ordered Sr0.5Ca0.5CrO4 [I-4m2] / r2SCAN (remark: signs depend on the cell's orientation) / EO coefficient r13: 1.02 pm/V / EO coefficient r51: 0.79 pm/V
chalcopyrite ZnSnP2 / r2SCAN (remark: signs depend on the cell's orientation) / EO coefficient r63: -2.54 pm/V / EO coefficient r41: -2.46 pm/V
MgZrIrAl [F-43m] / r2SCAN (remark: signs depend on the cell's orientation) / EO coefficient r41: -0.34 pm/V
Na3LiP2O7 [C2221] / r2SCAN (remark: signs depend on the cell's orientation) / EO coefficient r41: -0.09 pm/V / EO coefficient r63: 0.05 pm/V